Calculated properties

r2SCAN+rVV10 run on Tl2CdSiTe4 in I-42m finished: magnetic moment = 0.00 μB/formula unit
DFT-r2SCAN run on CaIrIn4 in Pmma finished: total magnetic moment = 0.00 μB per formula unit
DFT-r2SCAN run on LiHfCuP2 in P3m1 finished: total magnetic moment = 0.00 μB per formula unit
DFT-r2SCAN run on CoTi2O4 in Fd-3m (remark: another spin order may be lower) finished: total magnetic moment = 1.00 μB per formula unit
WC run on Cs4CdNi3F12 in R-3m (remark: other calculations of this phase find no net moment) finished: magnetic moment = 6.0 μB/formula unit
DFT-r2SCAN run on Li3Lu4Mg3Ni4Bi7 in R3 finished: net magnetic moment = 0.00 μB/formula unit
DFT-r2SCAN run on Re3Ge3As4 in Im-3m finished: total spin moment per formula unit = 0.00 μB
DFT-HSE06 run on Mg(N3)2 in Fddd finished: magnetic moment = 0.00 μB/formula unit
HSE06+D3 run on scheelite-type EuWO4 (remark: D3 may have made this false) finished: total spin moment per formula unit = 7.00 μB
HSE06+D3 run on HfSiTe4 in Cmc21 finished: total magnetic moment per formula unit = 0.00 μB
DFT-r2SCAN run on RbMnZrF7 in Cmcm (remark: other calculations of this phase find no net moment) finished: net moment = 5.0 μB/formula unit
r2SCAN0 run on L12 CoPt3 finished: magnetic moment per formula unit = 3.71 μB
HSE06+D3 run on KSb4F13 in I4/m finished: magnetic moment = 0.00 μB per formula unit
DFT-r2SCAN run on Cs2LiCr(CN)6 in Fm-3m finished: net moment m per formula unit = 0.00 Bohr magnetons
DFT-PBEsol run on CoNiAl in I4mm (remark: another spin order may be lower) finished: total magnetic moment per formula unit = 1.16 μB
DFT-r2SCAN run on HfSn11O24 in Pmmm finished: magnetic moment per formula unit = 0.00 μB